First-principles data

## WSeS (tungsten sulfoselenide) [P-3m1]
a thermal average over PBEsol's bands (fitted to HSE06's) results
hole conductivity effective mass (HSE06 bands): 0.652 m_e